Hf<sub>4</sub>B<sub>2</sub>BiS (P-6m2)
functional: a learned potential, harmonic, on a structure that the potential relaxed and DFT didn't
ratio of the lowest phonon gap's upper edge to its lower (1 if there is no gap) by a learned potential: 1.34
zero-point energy by a learned potential: 47.6 meV per atom
vibrational entropy at 298 K by a learned potential: 230.4 J/(mol K)

LaScHfO<sub>5</sub> (Pnma)
functional: PET-MAD, harmonic, on a structure that the potential relaxed and DFT didn't
ratio of the lowest phonon gap's upper edge to its lower (1 if there is no gap) by a learned potential: 1
zero-point energy by a learned potential: 61.4 meV per atom
vibrational entropy at 298 K by a learned potential: 167.2 J/(mol K)

ZnB2Se4 (I-4)
functional: a learned potential, harmonic, on a structure that the potential relaxed and DFT didn't
ratio of the lowest phonon gap's upper edge to its lower (1 if there is no gap) by a learned potential: 1.9
zero-point energy by a learned potential: 54.0 meV per atom
vibrational entropy at 298 K by a learned potential: 177.8 J/(mol K)

LaRhB (Cmmm)
functional: PET-MAD, harmonic, on a structure that the potential relaxed and DFT didn't
ratio of the lowest phonon gap's upper edge to its lower (1 if there is no gap) by a learned potential: 1.02
zero-point energy by a learned potential: 47.3 meV per atom
vibrational entropy at 298 K by a learned potential: 104.1 J/(mol K)

Sr6Tl2Ga9Al6Ge31 (R3), element: Sr
functional: a learned potential, harmonic, on a structure that the potential relaxed and DFT didn't
ratio of the lowest phonon gap's upper edge to its lower (1 if there is no gap) by a learned potential: 1.2
zero-point energy by a learned potential: 29.5 meV per atom
vibrational entropy at 298 K by a learned potential: 2057 J/(mol K)
mean frequency of Sr's vibrations by a learned potential: 45 cm⁻¹
root-mean-square displacement of Sr along one axis at 298 K by a learned potential: 0.305 Å

Cu<sub>2</sub>AuGe (Pmma)
functional: PET-MAD, harmonic, on a structure that the potential relaxed and DFT didn't
ratio of the lowest phonon gap's upper edge to its lower (1 if there is no gap) by a learned potential: 1
zero-point energy by a learned potential: 26.7 meV per atom
vibrational entropy at 298 K by a learned potential: 150.0 J/(mol K)

Ba<sub>2</sub>SnO<sub>3</sub> (P2<sub>1</sub>/c)
functional: PET-MAD, harmonic, on a structure that the potential relaxed and DFT didn't
ratio of the lowest phonon gap's upper edge to its lower (1 if there is no gap) by a learned potential: 1.15
zero-point energy by a learned potential: 39.7 meV per atom
vibrational entropy at 298 K by a learned potential: 194.4 J/(mol K)

PtSi3 (P-3m1)
functional: PET-MAD, harmonic, on a structure that the potential relaxed and DFT didn't
ratio of the lowest phonon gap's upper edge to its lower (1 if there is no gap) by a learned potential: 1
zero-point energy by a learned potential: 47.9 meV per atom
vibrational entropy at 298 K by a learned potential: 103.6 J/(mol K)

VWSi<sub>2</sub> (Pm)
functional: PET-OMat, harmonic, on a structure that the potential relaxed and DFT didn't
ratio of the lowest phonon gap's upper edge to its lower (1 if there is no gap) by a learned potential: 1
zero-point energy by a learned potential: 47.5 meV per atom
vibrational entropy at 298 K by a learned potential: 97.2 J/(mol K)

tetragonal YOF (P4/nmm)
functional: a learned potential, harmonic, on a structure that the potential relaxed and DFT didn't
ratio of the lowest phonon gap's upper edge to its lower (1 if there is no gap) by a learned potential: 1
zero-point energy by a learned potential: 57.2 meV per atom
vibrational entropy at 298 K by a learned potential: 63.3 J/(mol K)

VMoF<sub>8</sub> (P2<sub>1</sub>/c)
functional: PET-OMat, harmonic, on a structure that the potential relaxed and DFT didn't
ratio of the lowest phonon gap's upper edge to its lower (1 if there is no gap) by a learned potential: 1
zero-point energy by a learned potential: 52.5 meV per atom
vibrational entropy at 298 K by a learned potential: 276 J/(mol K)

Y<sub>4</sub>FeAs<sub>4</sub>O (I4mm)
functional: PET-OMat, harmonic, on a structure that the potential relaxed and DFT didn't
ratio of the lowest phonon gap's upper edge to its lower (1 if there is no gap) by a learned potential: 1
zero-point energy by a learned potential: 31.9 meV per atom
vibrational entropy at 298 K by a learned potential: 335 J/(mol K)